Hf2Pd2InSb(001) surface (I-42d), terminated by a half-occupied layer of Pd over Hf2InSb, from the bulk band edges | r2SCAN | VBM depth below vacuum 4.29 eV
monocalcium dialuminate (CaAl4O7) (C2/c), (110) surface plane, terminated by a half-occupied layer of O over Al and CaO2, from the bulk band edges | r2SCAN | VBM depth below vacuum 6.71 eV
orthorhombic bismuth orthotantalate(010) surface, terminated by a half-occupied layer of Bi over O, from the bulk band edges | HSE06 | VBM depth below vacuum 5.88 eV
Sr2Ca2SbAsO(110) surface (I4mm), terminated by a half-occupied layer of Ca over Sr2SbAsO, from the bulk band edges | HSE06 | VBM depth below vacuum 2.79 eV
LiSr2Fe2N3(110) surface (C2/c), terminated by a half-occupied layer of N over LiSrFe, from the bulk band edges | r2SCAN | VBM depth below vacuum 2.54 eV
Zn2GaO2N(10-10) surface (P6_3mc) | r2SCAN+rVV10 | VBM depth below vacuum 5.26 eV
HfS2, sheet | r2SCAN | VBM depth below vacuum 6.73 eV
PbSm2ZrO7 (P4122), (112) surface | r2SCAN (remark: 4f levels left out) | VBM depth below vacuum 5.83 eV